First-principles data

Sn2GeSe3 (space group P3m1)
functional: DFT (PBEsol)
cell volume V: 148.2 Å³
number of formula units Z: 1

WSiC2 (space group P-4m2)
functional: DFT (PBE)
conventional cell volume (4 atoms): 47.58 Å³

V6MnNi (space group P4/mmm)
functional: DFT (r2SCAN)
unit cell volume (Z = 1): 101.0 Å³
volume per atom: 12.62 Å³

trigonal PtNaRbC₂ (space group P3m1)
functional: DFT (PBEsol)
cell volume (Z = 1): 114.2 Å³

AgCuZnPbSe4 (space group I-4)
functional: DFT-LDA
volume of the unit cell: 385.1 Å³
number of atoms in the cell: 16

Na2Li3MnO4 (space group Aea2)
functional: PBE+U
volume of the unit cell: 476.8 Å³
number of formula units Z: 4
volume per atom: 11.92 Å³

MnIn2SbO8 (space group Cmmm)
functional: r2SCAN+U
cell volume V: 283.0 Å³
number of formula units Z: 2
volume per atom: 11.79 Å³

monoclinic Hg₃RbCs₂F₁₂ (space group C2)
functional: DFT (r2SCAN)
volume of the conventional unit cell (Z = 2): 704.5 Å³
volume per atom: 19.57 Å³

triclinic TaZr₃Si₄C₈ (space group P1)
functional: DFT (PBEsol)
conventional cell volume: 198.4 Å³
number of atoms in the cell: 16

hexagonal Pb₃ZnLa₅ (space group P6₃/mcm)
functional: DFT (r2SCAN)
unit cell volume: 583.7 Å³
number of formula units Z: 2

CsTlMnBr4 (space group P21/m)
functional: r2SCAN+U+rVV10
volume of the conventional unit cell (Z = 2): 487.9 Å³

triclinic Sc₂Lu₂Te₃Se₂S₂ (space group P1̄)
functional: r2SCANh
cell volume V: 295.2 Å³
number of atoms in the cell: 11